With r2SCAN meta-GGA, we obtain for Y4GeS3 in Pm-3m a total spin moment of 0.00 μB per formula unit.
Calculations on Cs3Sc2H9 in R-3c with r2SCAN meta-GGA yield a total spin moment of 0.00 μB per formula unit.